First-principles data

According to the study of doping limits (r2SCAN+rVV10, against HSE06's band edges), Hg2Cd2Te3Se in Pmm2 has a p-type doping limit above the VBM of -0.20 eV and an n-type dopability limit below the conduction-band minimum (CBM) of -0.43 eV.